G0W0@r2SCAN run on Sr2PdO3 in Immm, start: r²SCAN finished: minimum direct gap from r²SCAN-based G₀W₀ = 2.57 eV, difference between the direct and fundamental band gaps (G0W0 from r2SCAN) = 0.40 eV
G0W0@r2SCAN run on KInTe2 in I4/mcm finished: minimum direct gap from r²SCAN-based G₀W₀ = 2.54 eV, difference between the direct and fundamental band gaps (G0W0 from r2SCAN) = 0.23 eV
G0W0@r2SCAN run on Mg2SiSe4 in Pnma, start: r²SCAN finished: minimum direct gap from r²SCAN-based G₀W₀ = 3.85 eV, difference between the direct and fundamental band gaps (G0W0 from r2SCAN) = 0.00 eV
G0W0@r2SCAN run on VSbO4 in Pbcn, start: r²SCAN finished: minimum direct gap from r²SCAN-based G₀W₀ = 3.63 eV, difference between the direct and fundamental band gaps (G0W0 from r2SCAN) = 0.00 eV